Calculated properties

* trigonal Pt5S5Se3Te2 (P3m1), neutral H interstitial, 45-atom host supercell: r2SCAN+D3(BJ) density of states within about 0.4 eV of the Fermi level 0.202 states/eV per atom
* LiCl(100)/AgYTe2(001) stack: r2SCAN+rVV10 work of separation 0.357 J/m², shortest distance across 2.86 Å, interface dipole -0.664 eV